Computed values

compound & space group & functional & opposite-spin valence band edge below the VBM [eV] & energy separation between the spin-up and spin-down conduction band minima [eV] \\
\hline
monoclinic LiVO(CO3) & P21/c, No. 14 & r2SCAN+U & 1.60 & 1.17 \\
KLiNbBr6 & C2/c & r2SCAN+rVV10 & 1.85 & 0.47 \\